Simulation summary

Compound & Symmetry & Case & expt. & Theory & Result \\
\hline
hexagonal Sc$_3$Ru$_3$Ge$_2$B & P$\bar{6}$2m & (0001) surface plane, Sc$_3$B-terminated, with Ru$_3$Ge$_2$ beneath & - & r2SCAN & E$_{vac}$ − E$_F$ 2.96 eV \\
NiPt2Zn & Cmmm & - & - & r2SCAN & plasma energy 6.03 eV; RMS Fermi velocity 5.85 ×10⁵ m/s; ρ·λ 8.75 ×10⁻¹⁶ Ω m²; lowest plasma frequency ω$_p$ 5.42 eV; largest principal value of ω$_p$ 6.31 eV; resistivity–mean free path product along the best axis 7.85 ×10⁻¹⁶ Ω m² \\
high-temperature clinoenstatite (magnesium metasilicate) & - & O self-interstitial (O$_\text{i}$) & - & r2SCAN with HSE06 band edges & E$_{ZPL}$ (electron capture, initial charge -1) 3.47 eV; E$_{rel}$ (e⁻ capture at q = -1) 2.02 eV; average phonon energy ⟨ħω⟩ for electron trapping at a defect of charge -1 85 meV; lower limit of the Huang-Rhys parameter for electron capture at q = -1 23.6; classical electron capture barrier for charge state -1 0.26 eV; luminescence band maximum for radiative capture of an electron by the defect with charge -1 1.46 eV \\
trigonal Ag$_2$Mg$_7$Cd$_4$I$_{18}$Br$_6$ & P312 & (0001) surface plane & - & r2SCAN+rVV10 & E$_{surf}$ 0.14 J/m^2 \\
Hg4SSe3 & P-43m & - & - & r2SCAN & lowest zone-centre optic mode frequency (negative when imaginary) 11.66 1/cm \\
monoclinic Ti$_4$Cu$_3$Ga$_2$ & C2/m & - & - & r2SCAN & EFG tensor eigenvalue V$_{zz}$ for Ga -4.92 ×10²¹ V/m²; EFG asymmetry parameter η at the Ga site 0.53; unsigned quadrupole coupling constant (QCC) of Ga 20.4 MHz; highest Ga NQR frequency 10.7 MHz \\
monoclinic ordered ZnTe$_{0.5}$S$_{0.5}$ & Cm & Cr-for-Zn substitution (CrZn), site 2a at 0 0 0, in the growth that favours it most & - & r2SCAN with HSE06 band edges & formation energy in the +2 charge state with the Fermi level at the valence band maximum 1.09 eV; formation energy in the +1 charge state with the Fermi level at the valence band maximum 0.51 eV; formation energy in the 0 charge state with the Fermi level at the valence band maximum 0.82 eV; formation energy in the -1 charge state with the Fermi level at the valence band maximum 2.32 eV \\
orthorhombic Ho(SeO$_3$)Cl & Pnma & at 300 K & - & r2SCAN & a-axis lattice thermal conductivity of a single 100 nm grain 0.92 W m⁻¹ K⁻¹; b-axis κ$_{ph}$ within one 100 nm crystallite 2.9 W m⁻¹ K⁻¹; intragranular κ$_{lat}$ along the c axis (grain size 100 nm) 1.6 W m⁻¹ K⁻¹ \\
tetragonal Zr$_2$Ni$_2$InSb & I$\bar{4}$2d & - & - & r2SCAN & ⟨q$_{Bader}$⟩(Zr) 1.55 e; ⟨q$_{Bader}$⟩(Ni) -1.09 e; ⟨q$_{Bader}$⟩(In) -0.32 e; ⟨q$_{Bader}$⟩(Sb) -0.59 e \\
tetragonal niobium dioxyfluoride & P4mm & - & NbO2F (Pm-3m): density = 4 g/cm³ & r2SCAN & mass per unit volume 3.24 g/cm3; decomposition energy (negative if stable) 67 meV atom⁻¹; energy of cohesion 6.28 eV atom⁻¹ \\
KNaTe & Pnma & interstitial H & - & DD-RSH-CAM & (+1/−1) thermodynamic transition level above the valence band edge 2.21 eV; (+1/−1) thermodynamic transition level below the conduction band edge 1.59 eV \\
YSc2N3 & P-3m1 & - & - & r2SCAN & one-dimensional rms displacement of Y atoms at 0 K 0.032 Å; one-dimensional rms displacement of Sc atoms at 0 K 0.040 Å; one-dimensional rms displacement of N atoms at 0 K 0.054 Å \\
orthorhombic CuVO$_4$ & Imma & - & - & r2SCAN+rVV10 & average phonon frequency of the Cu atoms 273 1/cm; average phonon frequency of the V atoms 341 1/cm; average phonon frequency of the O atoms 460 1/cm \\
trigonal Sc$_3$As$_2$S & P$\bar{3}$m1 & - & - & r2SCAN & formation energy per atom -1.82 eV atom⁻¹ \\
trigonal lutetium trihydride & - & - & - & r2SCAN & D(E$_F$) 0.013 per eV per atom \\
tetragonal Sr$_2$RhAu$_3$Sn$_4$ & P$\bar{4}$m2 & - & - & r2SCAN & electron occupation of the 4d subshell per rhodium atom 8.6; occupied Rh 4d band center relative to the Fermi level -2.05 eV; electron occupation of the 5d subshell per gold atom 9.7; occupied Au 5d band center relative to the Fermi level -5.18 eV; electron occupation of the 5s subshell per tin atom 1.6; occupied Sn 5s band center relative to the Fermi level -7.57 eV \\
trigonal LaY$_2$Rh$_3$ & P$\bar{3}$m1 & - & - & r2SCAN & bulk elastic modulus 106 GPa \\
rhombohedral ordered Mg$_{0.5}$Hg$_{0.5}$S & R3m & - & - & r2SCAN & single-crystal elastic constant C11 88.4 GPa; single-crystal elastic constant C12 48.4 GPa; single-crystal elastic constant C13 41.1 GPa; single-crystal elastic constant C33 91.7 GPa; single-crystal elastic constant C44 14.8 GPa; single-crystal elastic constant C14 -7.7 GPa \\
Sc6CrTe2 & P-62m & - & - & r2SCAN & calculated band gap with SOC 0.00 eV \\
Y2Ir3Si5 & Ibam & - & - & r2SCAN & imaginary part of the dielectric constant due to interband transitions at 0.5 eV 72; imaginary part of the dielectric constant due to interband transitions at 0.75 eV 38; imaginary part of the dielectric constant due to interband transitions at 1 eV 25; imaginary part of the dielectric constant due to interband transitions at 1.25 eV 19; imaginary part of the dielectric constant due to interband transitions at 1.5 eV 19; imaginary part of the dielectric constant due to interband transitions at 2 eV 12 \\
columbite-type zinc metavanadate & - & (110) surface plane, O-terminated, with O and V beneath & - & r2SCAN & shift of the outer O atoms toward the vacuum, relative to the slab midplane -0.57 Å \\
Mn2CuGe & P4/mmm & - & - & r2SCAN & calculated energy gap 0.00 eV \\
tetragonal Sc$_5$Ni$_2$PtIn$_2$ & P4/mbm & - & - & r2SCAN & electron occupation of the 5s subshell per indium atom 1.2; occupied In 5s band center relative to the Fermi level -5.91 eV; electron occupation of the 5p subshell per indium atom 2.6; occupied In 5p band center relative to the Fermi level -2.60 eV \\
hexagonal FePdS$_2$ & P$\bar{6}$m2 & - & - & HSE06 & elastic constant C$_{13}$ 52.92 GPa; elastic constant C$_{33}$ 328.0 GPa; elastic constant C$_{44}$ 20.02 GPa; maximum local spin moment 3.083 μ_B; Poisson's ratio ν$_H$ in the Hill approximation 0.307; isotropic aggregate V$_P$ 4.521 km/s \\